Simulation summary

Compound & Space group & System & Theory & Result \\
\hline
orthorhombic Cs$_{2}$Pt$_{3}$S$_{4}$ & Fmmm & free holes & r2SCAN with spin–orbit coupling & Seebeck coefficient S at T = 600 K and doping concentration 1e+18 cm⁻³ 722 μV/K; Seebeck coefficient S at T = 600 K and doping concentration 1e+19 cm⁻³ 524 μV/K; Seebeck coefficient S at T = 600 K and doping concentration 1e+20 cm⁻³ 327 μV/K; Seebeck coefficient S at T = 600 K and doping concentration 1e+21 cm⁻³ 139 μV/K \\
tetragonal AlBAs$_{2}$ & P-4m2 & -1% (100) biaxial strain & r2SCAN & cell length c 10.66 Å; ρ$_{calc}$ 4.383 g/cm^3; nearest-neighbor distance averaged over all atoms 2.230 Å; distance from arsenic to the closest atom in its first coordination shell 2.141 Å; maximum first-shell As–neighbour separation r$_{max}$ 2.394 Å; out-of-plane strain ε$_{⊥}$ for the (100) orientation 0.489 % \\
tetragonal NaNiGaF$_{6}$ & P4$_{2}$nm & - & r2SCAN+U & formation enthalpy -2.75 eV/atom \\
orthorhombic SrIn$_{4}$Ga$_{2}$ & Cmmm & - & r2SCAN & occupation n_5s per In atom 1.2; barycentre of the filled part of the In 5s band referenced to the Fermi energy -5.10 eV; occupation n_5p per In atom 1.9; barycentre of the filled part of the In 5p band referenced to the Fermi energy -3.72 eV; occupation n_4s per Ga atom 1.2; barycentre of the filled part of the Ga 4s band referenced to the Fermi energy -6.38 eV \\